DFT results

formula; symmetry; functional; phonon entropy Sph(50 K) [J/(mol K)]; phonon entropy Sph(100 K) [J/(mol K)]; phonon entropy Sph(200 K) [J/(mol K)]; phonon entropy Sph(298 K) [J/(mol K)]; phonon entropy Sph(600 K) [J/(mol K)]; phonon entropy Sph(1000 K) [J/(mol K)]; lab value
MgRuO4; P21/c; r2SCAN; 4.2; 18.6; 59.4; 98.4; 186.6; 259.2; -
PdSO3; No. 11; r2SCAN+rVV10; 9.5; 28.5; 65.0; 95.5; 164.5; 223.0; -
CaMgSn; P-62m; r2SCAN; 10.8; 36.6; 78.3; 106.2; 156.9; 195.0; -
WMoSe4 (tungsten molybdenum selenide); No. 187; r2SCAN+rVV10; 14.4; 52.2; 124.8; 177.6; 277.8; 353.4; -
low-temperature LaIr2Si2; -; r2SCAN; 13.0; 47.0; 105.5; 148.0; 230.5; 293.0; -
Ti(N3)Cl3; No. 2; r2SCAN+rVV10; 23.1; 64.4; 133.0; 184.1; 287.0; 369.6; -
MnPd2 intermetallic; No. 62; r2SCAN; 9.6; 35.4; 77.4; 105.3; 156.3; 194.1; -
Ag2MnSnS4 (silver manganese tin sulfide); No. 82; r2SCAN; 58.4; 124.8; 227.2; 297.6; 431.2; 532.0; -
double perovskite Sr2AlTaO6; Fm-3m; r2SCAN; 12; 51; 134; 203; 354; 475; -
InOBr; Pmmn; r2SCAN+rVV10; 13.5; 34.5; 68.4; 93.0; 141.6; 178.8; -
MgCdZn2S4 (magnesium cadmium zinc sulfide); No. 121; r2SCAN; 28.0; 79.2; 172.0; 240.0; 372.0; 472.0; -
SrPbGeO4; No. 19; r2SCAN; 21.7; 60.9; 130.2; 182.0; 289.8; 375.2; -
UH4C8O6; No. 2; r2SCAN+rVV10; 32; 84; 177; 253; 448; 636; -
CaMoO3; P21/c; r2SCAN+U; 3.5; 19.5; 60.5; 96.0; 172.0; 233.5; CaMoO3 (Pnma): standard entropy = 24.7 cal/(mol K) (298 K)
MgC2S2O6F6; No. 148; r2SCAN+rVV10; 44; 109; 224; 318; 537; 729; -
RbMgAuSe2 (rubidium magnesium gold selenide); No. 67; r2SCAN+rVV10; 52.0; 105.5; 177.5; 224.5; 309.5; 372.5; -
RbAl(NH2)4; No. 85; r2SCAN+rVV10; 25; 66; 137; 200; 346; 476; -
NaP2 (sodium phosphide); No. 12; r2SCAN; 8.1; 27.6; 61.8; 86.7; 135.3; 172.8; -
LaIn3 intermetallic; No. 221; r2SCAN; 36.0; 87.6; 151.2; 190.0; 259.2; 310.0; -
Sr5Br8Cl2; No. 85; r2SCAN+rVV10; 108; 282; 512; 656; 914; 1104; -
SrZnCoF6; P-31c; r2SCAN+U; 22.5; 72.0; 169.2; 243.0; 388.8; 501.3; -
KAu(IO3)4; No. 1; r2SCAN; 61; 162; 329; 457; 727; 947; -
Co3TeO8; No. 186; r2SCAN+U; 5; 25; 89; 158; 326; 469; -
Sr3Y(BO3)3; No. 148; r2SCAN; 26; 94; 221; 322; 539; 725; -